- TiPd4Zn3 in I4/mmm: r²SCAN plasma frequency 2.75 eV, Fermi-surface rms average of vF 3.98 ×10⁵ m/s, electrical resistivity times electron MFP 28.8 ×10⁻¹⁶ Ω m², lowest plasma frequency ωp 2.17 eV, max. plasma freq. 2.99 eV, ρ0λ along the best axis 24.3 ×10⁻¹⁶ Ω m²
- Rh2VGe in No. 63: r²SCAN largest magnetic moment from the spin density integrated over an atomic sphere 1.44 μB
- CaCuZn in No. 12: r²SCAN volume-specific absorption cross-section σ_abs/V of a small sphere in H₂O (400–700 nm) 24 μm²/μm³, volume-specific absorption cross-section σ_abs/V of a small sphere in H₂O (700–1350 nm) 4.8 μm²/μm³
- bismuth manganese oxynitrate (Bi3Mn4O12(NO3)) in No. 149: r2SCAN+U+rVV10 E_above_hull 0.0 meV/atom, density 6.58 g/cm³, spin-orbit-corrected formation energy per atom -1.472 eV atom⁻¹
- VWSi4 in No. 123: HSE (remark: doubtful: it includes the strain energy of another functional's geometry) formation energy per atom -0.42 eV atom⁻¹
- Zn3GaB6PO12 in No. 160, valence-band holes: r2SCAN + spin-orbit coupling Seebeck coefficient S at T = 600 K and doping concentration 1e+18 cm⁻³ 815 μV/K, Seebeck coefficient S at T = 600 K and doping concentration 1e+19 cm⁻³ 616 μV/K, Seebeck coefficient S at T = 600 K and doping concentration 1e+20 cm⁻³ 418 μV/K, Seebeck coefficient S at T = 600 K and doping concentration 1e+21 cm⁻³ 216 μV/K
- NiP/AlN(10-10) interface: r²SCAN interfacial energy 2.10 J/m²
- Ca2Co2O5 in Cc: PBE+U lattice parameter a 15.88 Å, unit-cell parameter b 5.572 Å, lattice constant c 5.353 Å, conventional unit-cell parameter β 109.7 °
- HoBO3 in R-3c, (10-17) surface: r²SCAN (remark: perhaps lowered by a distortion) surface energy 1.06 J/m²
- CaPdCd in No. 62: r²SCAN first-neighbor distance r(Pd–Cd) 2.77 Å, first-neighbor distance r(Ca–Pd) 3.08 Å
- CdZnSn2As4 in No. 82, evaluated at temperature T = 600 K: r2SCAN+rVV10 κph 4.5 W/(m·K), isotopically pure lattice thermal conductivity 4.5 W/(m·K), lattice thermal conductivity of a polycrystal with 100 nm grains 2.3 W/(m·K), phonon thermal diffusivity 2.9 mm²/s, CV 1.55 MJ/(m³ K), anharmonic phonon linewidth as a percentage of phonon frequency (weighted by heat capacity) 3.0
- MgSn2O3 in No. 62, point defect Sn_i, at the allowed chemical potentials that minimize its formation energy: r2SCAN with HSE06 band edges (remark: further charges may be stable) formation energy at the VBM for charge state +4 3.00 eV, formation energy at the VBM for charge state +3 3.26 eV, formation energy at the VBM for charge state +2 2.78 eV, formation energy at the VBM for charge state +1 3.66 eV, formation energy at the VBM for charge state 0 4.34 eV
- HfH2(112) (I4/mmm)/RbHgF3(100) (Pm-3m) stack: r2SCAN+rVV10 with HSE06 band edges (remark: this method failed a lab check: a barrier's change between two metals on one substrate) n-type SBH -0.04 eV, p-type SBH 2.26 eV
- Mg3Se2S in No. 36: r²SCAN average volume per atom 24.9 A^3/atom
- antifluorite magnesium silicide: PBEsol+D3(BJ) frequency of the lowest Γ-point optical mode (negative values denote imaginary frequencies) 274.0 cm^-1
- CaFeSn(PO4)3 in No. 161, (01-12) slab: r2SCAN+U (remark: may be polar) surface energy 0.96 J/m²
- Ba4US6 in No. 167: r2SCAN+rVV10 magnitude of the U spin magnetic moment with spin-orbit coupling 1.78 μB
- Sc6FeAs2 in No. 189: r²SCAN ρλ product along the least favorable axis 32.2 ×10⁻¹⁶ Ω m², spin polarisation of the current 27 %
- Ac3Ga5SiO14 in No. 143: r²SCAN formation energy per atom -2.81 eV atom⁻¹
- stannite CuZn2GaSe4, point defect Fe_Zn: r2SCAN with HSE06 band edges (remark: further charges may be stable) number of unpaired electrons in the +1 charge state 5, number of unpaired electrons in the 0 charge state 4, number of unpaired electrons in the -1 charge state 3
- Ta2ReB2 in No. 127: r²SCAN bulk modulus K 321 GPa
- CaGa2B2O7 in No. 155, under 2 GPa pressure: r²SCAN lattice parameter a 4.823 Å, lattice constant c 24.10 Å, density 3.213 g/cm³, mean nearest-neighbour distance 1.542 Å, mean distance between the gallium site and the 4 closest atoms 1.825 Å
- BaAl2Se4 in No. 66: r2SCAN+rVV10 electron effective mass along a 0.44 m_0, me* along c 0.51 m_0, me*[010] 0.87 m_0
- Sr2B5O9Cl in Pnn2: r²SCAN electron occupation of the 2p subshell per boron atom 1.1, band center ε_2p − E_VBM of occupied B states -5.02 eV, electron occupation of the 2p subshell per oxygen atom 5.0, band center ε_2p − E_VBM of occupied O states -2.84 eV, electron occupation of the 3p subshell per chlorine atom 5.8, band center ε_3p − E_VBM of occupied Cl states -1.44 eV